## TaVIr10 (Imm2), +3.6% biaxial strain in the (001) plane, other dimensions held
GGA-PBEsol results
electronic DOS in a window of about ±0.4 eV centered on the Fermi energy: 0.964 states/eV per atom
energy difference ΔE with respect to the unstrained lattice: 86.80 meV per atom
average in-plane normal stress (+ tensile, − compressive): 24.70 GPa

## Ti2Ru5SiB2 (P4/mbm)
r²SCAN results
n(B 2p) per atom summed over filled states: 2.4
band center ε_2p − E_F of occupied B states: -4.32 eV

## Sr₃MnSn₂O₉ (P3̄m1)
r2SCAN+U results
⟨q_Bader⟩(Sr): 1.63 e
⟨q_Bader⟩(Mn): 2.06 e
⟨q_Bader⟩(Sn): 2.62 e
⟨q_Bader⟩(O): -1.36 e

## Ti₃RhIr₂ (P4/mmm)
r²SCAN results
average volume per atom: 14.8 A^3/atom

## Co₂V₂O₇ (P2₁/c)
r2SCAN+U results
formation enthalpy: -2.01 eV per atom

## Mg3PbO (Pm-3m), (211) surface
r2SCAN+rVV10 results
electron work function: 3.43 eV

## Zn8TeSe7 (F-43m), neutral Se vacancy, site 24g at 0.5 0.25 0.25, Se-rich
r²SCAN results
defect formation energy without geometry optimisation: 4.55 eV
change in net magnetisation: 0.0 Bohr magnetons

## Ti₂RhCu (I4/mmm)
r²SCAN results
ρλ along the worst axis: 12.4 ×10⁻¹⁶ Ω m²
current spin polarization: -11 %

## La₃RhGa₃Si₂ (P6̄2m)
r²SCAN results
abs. cross section per particle volume (small sphere in water, 400–700 nm): 11 μm²/μm³
abs. cross section per particle volume (small sphere in water, 700–1350 nm): 3.5 μm²/μm³

## Sc6Ni5Cu (Cmmm)
r²SCAN results
zz component of the Cu electric-field-gradient tensor in its principal axis system: -0.22 ×10²¹ V/m²
asymmetry parameter η of the Cu EFG tensor: 0.55
Cu quadrupolar coupling magnitude: 1.15 MHz
position of the highest-frequency peak in the copper NQR spectrum: 0.605 MHz

## Hf₂ON₂ (I4/mmm), Oᵢ center
r2SCAN with HSE06 band edges results
remark: further charges may be stable
emission FWHM at 300 K for hole capture in charge state -2: 0.53 eV

## 2H-CrS₂ (P6₃/mmc)
HSE06+D3 results
lowest optical phonon frequency at Γ (imaginary shown as negative): 22.02 cm^-1

## Pd6PtGa2 (Fmmm)
r²SCAN results
stiffness matrix element C44: 74.1 GPa
stiffness matrix element C55: 29.8 GPa
stiffness matrix element C66: 90.7 GPa

## C4H12O6P2 (P-1)
r2SCAN+rVV10 results
minimum H–O interatomic distance: 1.01 Å
minimum C–H interatomic distance: 1.09 Å
minimum P–O interatomic distance: 1.51 Å

## CoRh₂Te₄ (C2/m)
r²SCAN results
n(Te 5p) per atom summed over filled states: 4.2
band center ε_5p − E_F of occupied Te states: -3.88 eV

## Sc₂GeO₅ (C2/c), (100) face
band alignment (HSE06, as a correction to r2SCAN) results
remark: about 0.3 eV more on a face of like energy
lower of the electron and hole barriers from InP (HSE06, most stable facet): 2.09 eV

## Mg2GeSiP4 (I-4)
Boltzmann equation in r2SCAN results
wave-like tunneling fraction of the lattice thermal conductivity at 300 K from the Boltzmann transport equation with r2SCAN: 0.51 %
max-to-min anisotropy ratio of the phonon thermal conductivity at 300 K from r²SCAN BTE calculations: 1.02
lattice contribution to the thermal conductivity along the least conducting axis at 300 K, calculated by solving the BTE with the r²SCAN functional: 21.47 W m-1 K-1
average relative linewidth ⟨Γ/ω⟩ at 300 K from the r2SCAN phonon Boltzmann equation: 0.59 %
directionally averaged lattice contribution to the thermal conductivity at 300 K (DFT, r2SCAN): 21.6 W m-1 K-1

## AgZn₃ (Pmm2)
r²SCAN results
plasma energy ħω_p: 8.71 eV
root-mean-square Fermi velocity: 14.4 ×10⁵ m/s
λ × ρ_0: 9.55 ×10⁻¹⁶ Ω m²
ω_p,min: 8.55 eV
largest principal value of ω_p: 8.81 eV
resistivity–mean free path product along the best axis: 9.48 ×10⁻¹⁶ Ω m²

## I-42d CuAlTe2(001) on F-43m GaP(100)
r2SCAN+rVV10 with HSE06 band edges results
valence band offset E_v(CuAlTe₂) − E_v(GaP): 0.07 eV
conduction band offset E_c(CuAlTe₂) − E_c(GaP): -0.03 eV

## TiPtCuAl (F4̄3m), (110) face, t_film = 4.3 Å
HSE results
computed band gap E_g: 0.00 eV

## Rb₂LiIrBr₆ (P3̄m1)
GGA-PBEsol results
lowest optical phonon frequency at Γ (imaginary shown as negative): 22.92 cm^-1
⟨ε_∞⟩: 3.607
n_avg (long-wavelength limit, mean over directions): 1.899
refractive index difference n_e − n_o: -0.021

## KLaO2 (R-3m)
r²SCAN results
high-frequency relative permittivity: 3.47
phonon contribution to the static permittivity: 14.4
RI: 1.86
birefringence: 0.191
optical reflectivity at photon energies below E_g: 0.091
clamped-ion polarisability: 8.01 Å³ per formula unit

## TiO₂(B) (C2/m), +2.25% [001]/[010] shear strain
HSE06+BSE results
electron–hole binding energy of the lowest direct excitonic state: 0.537 eV
energy of the lowest optically active exciton: 4.027 eV
refractive index at λ = 589 nm from the Bethe–Salpeter equation: 2.455
observed: unstrained TiO2 (phase not stated): refractive index = 2.9 (at 488 nm, 298 K); unstrained TiO2 (rutile, P42/mnm): exciton binding energy = 6 meV, or 0.006 eV

## Li₂BeSiTe₄ (I4̄), temp. 300 K
r2SCAN+rVV10 results
κ_ph ∥ a: 5.5 W m-1 K-1
b-axis lattice thermal conductivity: 5.5 W m-1 K-1
lattice thermal conductivity along the c axis: 7.0 W m-1 K-1